As measured, F3 Mn1 (C2/c) has a Curie-Weiss temperature of 8 K. At the r²SCAN+U level, F3 Mn1 (Pbam) shows a Curie temp. of 208 K, a molecular-field ordering temperature of 319 K, a Weiss constant θ of 319 K, a magnon bandwidth W of 88 meV, a magnon stiffness constant D of 77 meV Å² and an A_ex of 2.2 pJ/m.
At the r²SCAN level, Ag2F3 (R-3c) shows a Curie temp. of 239 K, a molecular-field ordering temperature of 312 K, a Weiss constant θ of 312 K and a magnon bandwidth W of 741 meV.
At the r²SCAN+U+rVV10 level, Cl7 Fe2 Na2 (P21) shows a Curie temp. of 26 K, a molecular-field ordering temperature of 86 K, a Weiss constant θ of -89 K, a magnon bandwidth W of 11 meV, a magnon stiffness constant D of 171 meV Å² and an A_ex of 0.23 pJ/m.
According to r²SCAN, ScZrCo4 (F-43m) has a Curie temp. of 542 K, a molecular-field ordering temperature of 897 K, a Weiss constant θ of 897 K and a magnon bandwidth W of 687 meV.